Calculated properties

| Compound | Symmetry | Method | Result |
|---|---|---|---|
| GeHoLi | P-62m | r2SCAN | unit cell volume (9 atoms) 179.7 Å³ |
| Al3C4Nb3 | P3m1 | MACE-MPA-0 (machine-learned potential) | volume of the conventional unit cell (Z = 1) 126.8 Å³; volume per atom 12.68 Å³ |
| Sr2MgTeO6 | I4/m | r2SCAN | unit cell volume (20 atoms) 248.8 Å³ |
| BiIn2NiPd | P3m1 | PBEsol | conventional cell volume 101.0 Å³; number of atoms in the cell 5 |
| AgF2Li | P4/mmm | PBEsol | volume of the unit cell (4 atoms) 51.57 Å³ |
| CO8Sn3 | C2 | PBEsol | volume of the conventional unit cell 297.1 Å³; number of atoms in the cell 24 |
| Cd3Se4Zn | P-43m | r2SCAN | unit cell volume 217.5 Å³; number of formula units Z 1 |
| Ta7MnC8 | Fm-3m | r2SCAN | unit-cell volume 705.3 Å³; number of formula units Z 4; volume per atom 11.02 Å³ |
| BrIPb | P4/nmm | PBE | unit cell volume (Z = 2) 228.8 Å³ |
| CsHgRuBr6 | C2 | r2SCAN+rVV10 | cell volume (18 atoms) 660.2 Å³; volume per atom 36.68 Å³ |
| ordered Sn0.4Si0.6 | C2/m | PBEsol | volume of the conventional unit cell 501.4 Å³; number of atoms in the cell 20 |
| Cu3TeS3Cl | R3m | PBEsol | unit-cell volume (hexagonal axes) 465.0 Å³; number of atoms in the cell 24; volume per atom 19.38 Å³ |